Calculated properties

r2SCAN meta-GGA run on TiScSi₂ (Amm2) finished: modulus of rigidity (G) = 83.5 GPa, Young's modulus (Y) = 205 GPa, transverse contraction ratio = 0.23, calculated density = 3.78 g/cc, bulk modulus under hydrostatic loading = 125 GPa, universal anisotropy index (5G_V/G_R + K_V/K_R − 6) = 0.73
r2SCAN + SOC run on Al₄TiSc (F-43m) finished: Ti orbital moment for magnetization along the a axis = -0.011 Bohr magnetons
r2SCAN meta-GGA run on cubic boron arsenide, +1.6% uniaxial strain along [110] finished: strain energy per atom = 3.339 meV per atom, uniaxial stress (tension positive) = 4.882 GPa
DFT (PBEsol) run on Ga₂PdPtLa (P4/nmm) finished: average DOS within approximately ±0.2 eV of the Fermi level = 0.762 states/eV per atom, single-crystal elastic constant C11 = 148.9 GPa, single-crystal elastic constant C12 = 94.51 GPa, single-crystal elastic constant C13 = 119.6 GPa, single-crystal elastic constant C33 = 134.8 GPa, single-crystal elastic constant C44 = 36.14 GPa
r2SCAN+rVV10 run on (NH4)4(HTeOF3)(HTeSO5F3)(SO4) (P1) finished: number of 5p electrons per tellurium atom in filled states = 1.7, Te 5p-band center vs. VBM (occupied states) = -4.75 eV, number of 3p electrons per sulfur atom in filled states = 1.2, S 3p-band center vs. VBM (occupied states) = -5.73 eV, number of 2p electrons per oxygen atom in filled states = 4.9, O 2p-band center vs. VBM (occupied states) = -2.65 eV
r2SCAN with HSE06 band edges run on ZrPdBi₂O₆ (C2), Oᵢ center, in the growth that favours it most (remark: further charges may be stable) finished: ΔE_f(q = 0) with the Fermi energy at the VBM = 2.32 eV, ΔE_f(q = -1) with the Fermi energy at the VBM = 2.64 eV, ΔE_f(q = -2) with the Fermi energy at the VBM = 3.31 eV
r2SCAN meta-GGA run on ordered AgIn₀.₅Al₀.₅ (P4/mmm) finished: Re(ε) at 633 nm = -20, imaginary part of the dielectric function at 633 nm = 16
r2SCAN+U run on CrIrF6 (R-3), at 600 K finished: cutoff frequency for 50% of the phonon heat transport in 100 nm grains = 78 cm-1, cutoff frequency for 90% of the phonon heat transport in 100 nm grains = 200 cm-1